At the PET-OMat, by classical dynamics level, trigonal LaBiUO6 (space group P3m1, No. 156) (element: O, temperature: 1200, vacancies: 2) shows a log10 of the O tracer diffusion coefficient (or its upper bound) at 1200 K with 2% O vacancies, from MD with a universal interatomic potential of -5.63 cm²/s and a log10 partial ionic conductivity of oxygen at 1200 K with 2% of O sites unoccupied (MD with a universal ML force field, value or upper bound) of 0.26 S/cm.